r2SCAN meta-GGA run on NaAg3F6 [No. 38] finished: cell volume V (20 atoms) = 309.4 Å³
GGA-PBEsol run on NbIrSi [Pnma] finished: cell volume (Z = 4) = 175.3 Å³
GGA-PBE run on InGa3As4 [No. 38] finished: unit cell volume = 402.9 Å³, number of formula units Z = 2, volume per atom = 25.18 Å³
DFT-LDA run on NaGeSb [P63mc] finished: unit cell volume (Z = 2) = 159.8 Å³
vdW-DF3-opt2 run on chalcopyrite silver gallium sulfide finished: cell volume V (Z = 4) = 344.8 Å³
GGA-PBEsol run on Mg2RhAg [No. 225] finished: cell volume V = 254.1 Å³, number of atoms in the cell = 16
GGA-PBEsol run on Zr3Ru3Ge2Si [No. 189] finished: unit cell volume = 143.2 Å³, number of formula units Z = 1, volume per atom = 15.92 Å³
HSE06+D3 run on SbBr3 (antimony tribromide) [No. 148] finished: unit cell volume (hexagonal axes) = 826.8 Å³, number of atoms in the cell = 24